Calculated properties

DFT-r2SCAN gives AgPd6Ba2B (R-3m, no. 166) a n(Ba 5p) per atom summed over filled states of 6.0, an E_F-referenced center of mass of the occupied Ba 5p partial DOS of -13.45 eV, a n(Pd 4d) per atom summed over filled states of 9.4, an E_F-referenced center of mass of the occupied Pd 4d partial DOS of -2.72 eV, a n(Ag 4d) per atom summed over filled states of 9.8 and an E_F-referenced center of mass of the occupied Ag 4d partial DOS of -4.67 eV.

DFT-r2SCAN gives a (100) slab of rocksalt LiCl a surface energy σ of 0.19 J/m2.

r2SCAN with HSE06 band edges gives a B-on-Li substitution in ferroelectric NbLiO3 (R3c, no. 161) (remark: further charges may be stable) a trap level E_t − E_v (2+/+) of 4.13 eV and a trap depth E_c − E_t (2+/+) of 0.90 eV.

DFT-PBEsol predicts that ZnCdPbMgTe4 (P2/m, no. 10) (using the MgPbCdSnTe4 cell parameters) has a lowest ω_opt(Γ) (< 0 if imaginary) of -64.86 1/cm.

r2SCAN+rVV10 predicts that C10H8BrNO2 (P-1, no. 2) has a 44 component of the elastic stiffness tensor in Voigt notation of 4.1 GPa, a 55 component of the elastic stiffness tensor in Voigt notation of 10.7 GPa, a 66 component of the elastic stiffness tensor in Voigt notation of 5.4 GPa, a 14 component of the elastic stiffness tensor in Voigt notation of -0.3 GPa, a 15 component of the elastic stiffness tensor in Voigt notation of -1.0 GPa and a 16 component of the elastic stiffness tensor in Voigt notation of -0.1 GPa.

DD-RSH-CAM predicts that Sc3VO4Br4 (Fmm2) (at 1.5 GPa) has a calculated band-gap energy of 4.85 eV.

DFT-r2SCAN gives Cu3Pd2Y (P6/mmm, no. 191) a L* (CIELAB colour) of 80, a colour parameter a* of 3, a b* of 3 and a CIELAB chroma C* of 4.

r2SCAN+rVV10 with HSE06 band edges gives an In-on-Cd substitution in ordered Cd0.75Zn0.25Te (I-42m, no. 121) (Wyckoff position 4d (0, 0.5, 0.25), growth conditions most favorable for the defect) an E_f(q = +1, E_F = E_VBM) of -0.76 eV, an E_f(q = 0, E_F = E_VBM) of 0.93 eV and an E_f(q = -1, E_F = E_VBM) of 2.73 eV.

DFT-r2SCAN predicts that InZn16Sc2 (R3m, no. 160) has an enthalpy of formation of -0.20 eV atom⁻¹.

r2SCAN+DMFT at 600 K with a fixed double counting gives AuCu2Pd3Ni2 (P-4m2, no. 115) (double counting: fixed, bands: r2scan, kelvin: 600) a relative DMFT spectral weight of the magnetic ions at the poorer gap edge (taken as 0 for no gap or a gap set by a wide band) of 0.00 %.

DFT-r2SCAN predicts that a dilute Mn solute in Cu3SbSe4 (I-42m) (remark: it replaces Sb) has an enthalpy of solution at saturation of 0.13 eV, a volume change of the host lattice of -14.1 Å³ per solute atom and an impurity magnetic moment of 4.0 μ_B.

DFT-r2SCAN predicts that IrNiY2Si4 (Amm2, no. 38) has a n(Si 3p) per atom summed over filled states of 2.9 and an E_F-referenced center of mass of the occupied Si 3p partial DOS of -3.88 eV.

DFT-r2SCAN gives Al2Pd5U (I4/mmm, no. 139) a net spin moment of 0.31 μ_B/atom.

r2SCAN+rVV10 with HSE06 band edges predicts that an As vacancy defect in In4HgAs4Se (R3m, no. 160) (crystallographic site 3a located at 0, 0, 0.05) (remark: further charges may be stable) has a trap level E_t − E_v (+/0) of 0.30 eV and a trap depth E_c − E_t (+/0) of 0.00 eV.

DFT-r2SCAN gives Al4Pt5Nb (Pmmm, no. 47) a PDOS(E_F) of niobium 4d orbitals per eV per atom of Nb of 1.17, a PDOS(E_F) of platinum 5d orbitals per eV per atom of Pt of 0.28 and a PDOS(E_F) of aluminum 3p orbitals per eV per atom of Al of 0.21.

r2SCAN+SOC predicts that GeAs2Te4 (Pnma, no. 62) has a spin-orbit-induced spin splitting in the valence band of 0.00 meV, a k-linear spin-splitting coefficient of the valence band of 0.00 eV Å, a conduction-band spin splitting Δ_c of 0.00 meV and a linear spin-splitting coefficient of the conduction band of 0.00 eV Å.

DFT-HSE06 gives Al2Ga4O9 (C2/m, no. 12) a calculated direct gap E_g^dir of 4.88 eV.

DFT-r2SCAN gives ordered LaIn0.5Al1.5 (Fmmm, no. 69) a main component V_zz of the EFG tensor at In of 1.37 ×10²¹ V/m², an EFG asymmetry (In) of 0.11, an unsigned quadrupole coupling constant (QCC) of In of 25.5 MHz and a highest pure quadrupole resonance frequency of indium of 4.25 MHz.

DFT-HSE06 gives In4ZnP4Se (R3m, no. 160) a lowest ω_opt(Γ) (< 0 if imaginary) of 38.68 1/cm.

DFT-r2SCAN predicts that ZnRh5 (P4/mmm, no. 123) has a PDOS(E_F) of rhodium 4d orbitals per eV per atom of Rh of 1.43 and a PDOS(E_F) of zinc 3d orbitals per eV per atom of Zn of 0.033.

DFT-r2SCAN predicts that Sc6Te3SeS2 (C2/m, no. 12) has a resistivity × MFP, worst axis of 129 ×10⁻¹⁶ Ω m².

PBEsol+DMFT gives Pd2Ni3Co3 (Pmmm, no. 47) a largest persistent d-electron local moment in the paramagnet of 1.553 μ_B, a max. d-shell μ_inst of 1.858 μ_B and an effective mass enhancement of 3.886.

SevenNet-0 (machine-learned potential) gives RhBa4AsBrCl (P2/m, no. 10) (uniaxially strained by +2% along [010]) a cell volume per atom of 37.0 A^3/atom.

DFT-r2SCAN gives AgBi6O20P4 (P-1, no. 2) a mean net atomic charge of Ag from Bader analysis of 1.10 e, a mean net atomic charge of Bi from Bader analysis of 2.05 e, a mean net atomic charge of P from Bader analysis of 3.86 e and a mean net atomic charge of O from Bader analysis of -1.44 e.

DFT-r2SCAN gives MgSr2RaSi2O8 (P-3m1, no. 164) a hole effective mass in the ab plane of 4.3 m_e and a hole eff. mass (c direction) of 1.3 m_e.

r2SCAN with HSE06 band edges gives a S-on-F substitution in BaZnCO3F2 (P6_3/m, no. 176) (defect formation energy minimized over growth conditions) (remark: further charges may be stable) an E_f(q = +2, E_F = E_VBM) of -0.11 eV, an E_f(q = 0, E_F = E_VBM) of 3.02 eV and an E_f(q = -1, E_F = E_VBM) of 6.06 eV.

DFT-r2SCAN gives Ni8N (Fm-3m, no. 225) a Drude plasma frequency of 2.90 eV, a root-mean-square Fermi velocity of 1.62 ×10⁵ m/s, an electrical resistivity times electron MFP of 10.9 ×10⁻¹⁶ Ω m² and a transport spin polarization P_t of -27 %.

DFT-r2SCAN predicts that Ga2Rh5Sb (Pbam, no. 55) has a mean Rh Bader volume of 16.0 Å^3, a mean Ga Bader volume of 11.4 Å^3 and a mean Sb Bader volume of 14.8 Å^3.

DFT-r2SCAN gives a (112) slab of MoVZr (Imma, no. 74) a surface energy σ of 2.46 J/m2.

DFT-r2SCAN predicts that Zr5Ga2Sb (I4/mcm) (remark: metallic, and in good metals electrons carry most of the heat) has a ratio of bulk to shear moduli (K/G) of 1.83, a longitudinal sound velocity of 5.35 km s⁻¹, a speed of sound (transverse waves) of 3.01 km s⁻¹, an average sound speed v_avg of 3.35 km s⁻¹, a characteristic Debye temperature Θ of 362 K and a glass limit of κ_lat of 0.83 W/(m K).

r2SCAN+rVV10 predicts that orthorhombic BaCl2 (Pnma) has a main component V_zz of the EFG tensor at Ba of -5.61 ×10²¹ V/m², an EFG asymmetry (Ba) of 0.84, an unsigned quadrupole coupling constant (QCC) of Ba of 32.0 MHz and a highest pure quadrupole resonance frequency of barium of 17.8 MHz.

DFT-r2SCAN predicts that Zn5Au2Ni (I4/mmm, no. 139) has a 11 component of the elastic stiffness tensor in Voigt notation of 201 GPa, a 12 component of the elastic stiffness tensor in Voigt notation of 72.2 GPa, a 13 component of the elastic stiffness tensor in Voigt notation of 127 GPa, a 33 component of the elastic stiffness tensor in Voigt notation of 128 GPa, a 44 component of the elastic stiffness tensor in Voigt notation of 69.2 GPa and a 66 component of the elastic stiffness tensor in Voigt notation of 12.1 GPa.